Calculated properties

According to r2SCAN, W5RuPt4 (space group P4/mmm, No. 123) has a CIELAB lightness L* of 82, an a* of -1, a colour coordinate b* of 0.00 and a CIE 1976 a,b chroma of 1. According to r2SCAN, YAg3 (space group I4/mmm) has a CIELAB lightness L* of 80, an a* of -3, a colour coordinate b* of 11 and a CIE 1976 a,b chroma of 11. According to r2SCAN, In8SnBi2 (space group Immm, No. 71) has a CIELAB lightness L* of 92, an a* of 1, a colour coordinate b* of 0.00 and a CIE 1976 a,b chroma of 1. At the r2SCAN level, Ba2GaSn2 (space group C2/m) shows a CIELAB lightness L* of 76, an a* of 0.00, a colour coordinate b* of -1 and a CIE 1976 a,b chroma of 1. According to r2SCAN, Hf3Zr3IrSb2 (space group P-62m, No. 189) has a CIELAB lightness L* of 78, an a* of -1, a colour coordinate b* of 4 and a CIE 1976 a,b chroma of 5. At the r2SCAN level, SrPdSn2 (space group Cmcm, No. 63) shows a CIELAB lightness L* of 73, an a* of 4, a colour coordinate b* of 2 and a CIE 1976 a,b chroma of 5. At the r2SCAN level, Ti4NiC2 (space group Cmcm, No. 63) shows a CIELAB lightness L* of 72, an a* of 1, a colour coordinate b* of -3 and a CIE 1976 a,b chroma of 3. At the r2SCAN level, Sc2ZnIn5 (space group Amm2, No. 38) shows a CIELAB lightness L* of 85, an a* of 0.00, a colour coordinate b* of 6 and a CIE 1976 a,b chroma of 6. At the r2SCAN level, CrB-type ScGa shows a CIELAB lightness L* of 74, an a* of 3, a colour coordinate b* of 7 and a CIE 1976 a,b chroma of 8. At the r2SCAN level, YAgGa (space group P-6m2, No. 187) shows a CIELAB lightness L* of 79, an a* of -3, a colour coordinate b* of 16 and a CIE 1976 a,b chroma of 16. According to r2SCAN, Sr12Cu6In (space group Im-3) has a CIELAB lightness L* of 80, an a* of -2, a colour coordinate b* of 10 and a CIE 1976 a,b chroma of 10. At the r2SCAN level, BaAu3In2 (space group Cmcm, No. 63) shows a CIELAB lightness L* of 81, an a* of 3, a colour coordinate b* of 2 and a CIE 1976 a,b chroma of 4. According to r2SCAN, SrNiZnGe2 (space group I-4m2, No. 119) has a CIELAB lightness L* of 73, an a* of -5, a colour coordinate b* of -7 and a CIE 1976 a,b chroma of 9. At the r2SCAN level, Sc6PtCu5 (space group Cmmm, No. 65) shows a CIELAB lightness L* of 70, an a* of 7, a colour coordinate b* of 18 and a CIE 1976 a,b chroma of 20. According to r2SCAN, Ti3TaSn2 (space group Cmmm, No. 65) has a CIELAB lightness L* of 78, an a* of 1, a colour coordinate b* of 6 and a CIE 1976 a,b chroma of 6. According to r2SCAN, SrPdGa4 (space group Cmcm, No. 63) has a CIELAB lightness L* of 87, an a* of 0.00, a colour coordinate b* of 4 and a CIE 1976 a,b chroma of 4. According to r2SCAN, V4W4Mo3 (space group C2/m) has a CIELAB lightness L* of 80, an a* of 1, a colour coordinate b* of 1 and a CIE 1976 a,b chroma of 1. At the r2SCAN level, Sc8Ge3PSe4 (space group R-3m) shows a CIELAB lightness L* of 70, an a* of 3, a colour coordinate b* of 5 and a CIE 1976 a,b chroma of 6. At the r2SCAN level, SrMgRh2Ga2 (space group P-3m1, No. 164) shows a CIELAB lightness L* of 81, an a* of -1, a colour coordinate b* of 10 and a CIE 1976 a,b chroma of 10. At the r2SCAN level, Sc4PNS2 (space group P2/m, No. 10) shows a CIELAB lightness L* of 54, an a* of -2, a colour coordinate b* of -8 and a CIE 1976 a,b chroma of 8. At the r2SCAN level, Y3Ir8Cu (space group R3m, No. 160) shows a CIELAB lightness L* of 87, an a* of 0.00, a colour coordinate b* of 3 and a CIE 1976 a,b chroma of 3. According to r2SCAN, HfNiIr (space group Cmcm, No. 63) has a CIELAB lightness L* of 79, an a* of -1, a colour coordinate b* of 3 and a CIE 1976 a,b chroma of 4. According to r2SCAN, Ru2MnSi (space group P4/mmm, No. 123) has a CIELAB lightness L* of 76, an a* of 1, a colour coordinate b* of 2 and a CIE 1976 a,b chroma of 2. According to r2SCAN, BaZn2GaAl (space group I-4m2, No. 119) has a CIELAB lightness L* of 79, an a* of 4, a colour coordinate b* of -2 and a CIE 1976 a,b chroma of 4.